Computed values

YTlSe2 [R-3m] by PBEsol -> cell volume (hexagonal axes, 12 atoms) 331.9 Å³, volume per atom 27.66 Å³
GaInCdSiAs4 [I-4] by r2SCAN -> volume of the conventional unit cell 395.4 Å³, number of formula units Z 2, volume per atom 24.71 Å³
AlCu5Ir [R3m] by PBEsol -> cell volume (hexagonal axes, 21 atoms) 259.4 Å³, volume per atom 12.35 Å³
GaTi2C MAX phase [P6_3/mmc] by SevenNet-0 (machine-learned potential) -> cell volume 110.4 Å³, number of formula units Z 2
AgCu7 [Pmmm] by r2SCAN -> unit cell volume (8 atoms) 97.76 Å³
Sc2SnTe5 [I4/mmm] by r²SCAN+rVV10 -> volume of the unit cell 466.6 Å³, number of atoms in the cell 16, volume per atom 29.16 Å³
Sn5Co2LuLa3 [Cm] by HSEsol -> unit cell volume 533.2 Å³, number of formula units Z 2
ThCaB4C4 [P4/m] by PBEsol -> conventional cell volume 106.7 Å³, number of formula units Z 1, volume per atom 10.67 Å³